La2SeS (P4/mmm) by r2SCAN+rVV10 => permittivity at 633 nm (ε1) -2.3, permittivity at 633 nm (ε2) 2.2
SrIr2Zn (R-3m) by r2SCAN meta-GGA => permittivity at 633 nm (ε1) 1.9, permittivity at 633 nm (ε2) 9.9
PbTe3 (Im-3m) by r2SCAN+rVV10 => permittivity at 633 nm (ε1) 10, permittivity at 633 nm (ε2) 37
La3Ir3Ga2 (Cmcm) by r2SCAN meta-GGA => permittivity at 633 nm (ε1) 2.1, permittivity at 633 nm (ε2) 19